DFT results

Calculations on Ca<sub>2</sub>Ni<sub>2</sub>O<sub>5</sub> (Pbam) with r2SCAN+U yield a number of electrons in occupied 3d states per Ni atom of 8.1, an occupied Ni 3d band centre relative to E<sub>F</sub> of -3.56 eV, a number of electrons in occupied 2p states per O atom of 5.2 and an occupied O 2p band centre relative to E<sub>F</sub> of -2.49 eV.